Simulation summary

According to r2SCAN+rVV10, Nb₂SiS₁₀ (space group P2₁2₁2) has a Pugh's ratio B/G of 1.56, a longitudinal wave speed cL of 3.42 km s⁻¹, a shear sound velocity of 2.01 km s⁻¹, a Debye sound velocity vD of 2.23 km s⁻¹, a Debye temperature θD of 228 K and a minimum lattice thermal conductivity κ_min of 0.49 W/(m·K). At the r2SCAN level, CoMgY₂La (space group P4/mmm) shows a spontaneous magnetization of 0.037 T and an electron spin polarisation at εF of 26 %. At the DSH level, Mg2InSbO6 (space group R3) shows a calculated bandgap of 5.51 eV. According to optB88-vdW, NbHfSiGe (space group P2₁/m) has a formation energy from the elements of -0.49 eV atom⁻¹. According to r2SCAN+rVV10, C7H8N4 (space group P21212) has an elastic stiffness C11 of 21.2 GPa, an elastic stiffness C12 of 10.4 GPa, an elastic stiffness C13 of 8.9 GPa, an elastic stiffness C22 of 30.0 GPa, an elastic stiffness C23 of 8.3 GPa and an elastic stiffness C33 of 13.9 GPa. At the r2SCAN+U level, Rb4CuZn3F12 (space group I4/mmm) shows a site-projected magnetic moment of Cu of 0.81 μ_B. According to r2SCAN, Ta3VMn2 (space group P4/mmm) has an average Bader volume per Ta atom of 16.0 Å3, an average Bader volume per V atom of 12.2 Å3 and an average Bader volume per Mn atom of 13.9 Å3. At the r2SCAN level, Cr₄MnCoS₈ (space group F4̄3m) shows a mean phonon frequency ⟨ω⟩ for Co atoms of 179 cm⁻¹, a mean phonon frequency ⟨ω⟩ for Mn atoms of 181 cm⁻¹, a mean phonon frequency ⟨ω⟩ for Cr atoms of 236 cm⁻¹ and a mean phonon frequency ⟨ω⟩ for S atoms of 272 cm⁻¹. According to r2SCAN, RhCaTeO₆ (space group P312) has a spontaneous magnetization of 0.10 T. According to r2SCAN shifted to the HSE06 gap, PbScO2F (space group P4mm) has an ordinary-ray index of refraction at a wavelength of 589 nm of 2.22 and a n (E ∥ c, λ = 589 nm) of 2.08. At the SCAN level, SO3 (space group P212121) shows a theoretical density of 2.43 g/cm^3. When SO3 (phase not stated) is measured, the density is 2.29 g/cm³ (298 K). According to PBEsol, W3Ge (space group P4/mmm) has an average DOS within approximately ±0.2 eV of the Fermi level of 0.810 states/eV per atom, a ⟨vF⟩ of 4.612 10⁵ m/s, a directionally averaged bare plasma frequency of 6.390 eV, an intraband plasma frequency ωp (E ∥ ab) of 6.155 eV, a Drude ħω_p (c-axis component) of 6.834 eV and a ρ0λ averaged over transport directions of 6.996 10⁻¹⁶ Ω m².